DFT results

(001) Mg2N2Rh surface [I4/mmm] / r2SCAN meta-GGA / surface energy 0.9 J/m²
Bi4SSe5 [C2/m] / r²SCAN+rVV10 / electron density of states mass 0.24 m_e / effective density of conduction states at 300 K 3e+18 per cm³ / distance to the next conduction band 0.52 eV / hole mass 0.81 m_e / hole density of states mass 2.8 m_e / effective density of valence states at 300 K 1.2e+20 per cm³
(110) Ag2FeS4Sn surface [I-42m], FeSnS2-terminated, with Ag2S2 beneath and, on the other side, Ag2S2-terminated, with FeSnS2 beneath / r2SCAN meta-GGA / mean surface energy 0.43 J/m² / filled surface states above valence top 0.19 eV / empty surface states below conduction bottom 0.30 eV / mean tensile surface stress averaged over directions 0.4 N/m
SrNiO3 (strontium nickelate) [C2/m] / r²SCAN+U / volume 12 Å³ per atom
RbTmS2(10-11)/ZnF2(100) junction / r²SCAN+rVV10 with HSE06 band edges (remark: 4f levels left out) / valence offset (film less substrate) 4.12 eV / conduction offset (film less substrate) 1.14 eV
Ir3Zn7 [C2/m] / r2SCAN meta-GGA / permittivity at 633 nm (ε1) -4.4 / permittivity at 633 nm (ε2) 16
Hf6NiGe2 [P-62m] / HSE06 hybrid DFT / lowest optical phonon at the zone centre (negative if imaginary) 96.10 cm⁻¹
Cl6LiTbTl2 [P2_1/c] / r²SCAN+rVV10 / mean electron effective mass 0.69 electron masses
NiGa2 [I4/mmm] / r2SCAN meta-GGA / density 7.40 g/cm³ / energy above competing phases 30 meV/atom / cohesive energy 3.78 eV/atom / states at Fermi level 0.36 per eV per atom
Hf4NiAuP2 [Pm] / r2SCAN meta-GGA / interband ε2 (0.5 eV) 53 / interband ε2 (0.75 eV) 38 / interband ε2 (1 eV) 34 / interband ε2 (1.25 eV) 24 / interband ε2 (1.5 eV) 16 / interband ε2 (2 eV) 14
RaVF6 [C2/m] / r²SCAN+U / site moments (V) 0.78 μB
xenotime-type scandium arsenate / r²SCAN+rVV10 / shear modulus 79 GPa / Young's modulus 204 GPa
Ca3AtCl5 [Cmmm] / r²SCAN+rVV10 / energy above hull 50 meV/atom / density 3.08 g/cm³ / formation energy with spin-orbit coupling -2.528 eV/atom
Bi2CdN8P2Zn3 [P1] / PET-MAD-S 1.6 (machine-learned potential) / shear modulus (Hill average) 62.59 GPa / Young's modulus (Hill average) 163.0 GPa / Poisson's ratio (Hill average) 0.302 / longitudinal speed of sound in a polycrystal 5.492 km/s / transverse speed of sound in a polycrystal 2.926 km/s / elastic Debye temperature 416.2 K
La6N4SSe [C2/m] / DFT (PBEsol) / density of states within about 0.4 eV of the Fermi level 0.250 states/eV per atom
HfSe4Ti [P2/m], P = 1 GPa / rVV10 / lowest optical phonon at the zone centre (negative if imaginary) -66.50 cm⁻¹
Ag4AlLaY2 [P4/mmm], m/n superlattice, m = 1, n = 1 / PET-OMat-S (machine-learned potential) / volume 23 Å³ per atom
MgCO3 [P321], neutral Mg vacancy (site 1 of 2), 45-atom cell, from the pure elements / r2SCAN meta-GGA / formation energy 9.7 eV
BLi3O8P2 [P-1], temp. 600 K / r2SCAN meta-GGA / frequency below which heat is carried (50%) 71 cm-1 / frequency below which heat is carried (90%) 632 cm-1
Co4ScTa [F-43m] / r2SCAN meta-GGA / Curie temperature 515 K / mean field temperature 858 K / Curie Weiss temperature 858 K / magnon bandwidth 596 meV
Cs3SO4H [P-43m], +2% uniaxial strain along [111], other dimensions held / DFT-LDA / theoretical smallest direct gap 2.745 eV
Ba3La [P-6m2] / r2SCAN meta-GGA / mean Bader basin volume (Ba) 54.9 Å³ / mean Bader basin volume (La) 63.8 Å³
melt-quenched amorphous (SiO2)0.864(Al2O3)0.102(B2O3)0.034 / r²SCAN+rVV10 (remark: a learned potential made the glass) / density 2.278 g/cm³ / Young's modulus 70.695 GPa / mean coordination of the cations 3.956 / mean bond length 1.631 Å / formation energy -2.947 eV/atom
DyH3NiO7S [Pnma], temp. 300 K / r²SCAN+U / cubic forces at classical thermal displacements percent of harmonic 15
Cl2HfI2 [P2/c], Cl-site S / r²SCAN+rVV10, against HSE06's band edges / defect's donor level, below the conduction-band bottom 2.92 eV / dopant acceptor level above the valence-band top 0.95 eV / defect's deepest level, from the nearer band edge 0.95 eV
Li2O2 (lithium peroxide) [P-6m2] / r2SCAN meta-GGA / electron Frohlich coupling 3.97 / electron polaron binding 303 meV / hole Frohlich coupling 5.52 / mean longitudinal polar phonon 71 meV
C4H12N2S2Zn [C2/c] / r²SCAN+rVV10 shifted to the HSE06 gap / refractive index at 589 nm (perpendicular to the ab plane) 1.76 / refractive index at 589 nm (along b) 1.77 / refractive index at 589 nm (along a) 1.81
Ir3Mn [Pmmm] / r2SCAN meta-GGA / theoretical band gap 0.0 eV
α-aluminum oxide [R-3c] / Boltzmann equation in r²SCAN / share of the lattice thermal conductivity that is tunnelling between modes at 300 K by the Boltzmann equation in r2SCAN 1.71 % / ratio of the best direction's lattice thermal conductivity to the worst's at 300 K by the Boltzmann equation in r2SCAN 1.10 / lattice thermal conductivity in its worst direction at 300 K by the Boltzmann equation in r2SCAN 34.70 W/(m K) / mean width of the phonons, as a share of their frequency, at 300 K by the Boltzmann equation in r2SCAN 0.73 % / mean lattice thermal conductivity at 300 K by the Boltzmann equation in r2SCAN 35.88 W/(m K) / mean lattice thermal conductivity in r2SCAN at 300 K in grains of 20 nm 12.71 W/(m K) [expt.: thermal conductivity = 36 W/(m K) (corundum (sapphire), 298 K)]
CsNbO4Rb2 [Fmm2] / MACE-MPA-0 (machine-learned potential) / volume 26 Å³ per atom
BiCuO8P2 [P2_1/m] / r2SCAN meta-GGA (remark: has imaginary modes; may be too low, without LO-TO splitting) / highest phonon frequency 1091 cm-1
Hf2Ni2Si6WZr [Cm] / r2SCAN meta-GGA / density 8.277 g/cm³ / mean distance to the nearest neighbour 2.494 Å / lattice constant a 7.424 Å / lattice constant b 7.273 Å / lattice constant c 7.068 Å / β of the conventional cell 105.2 °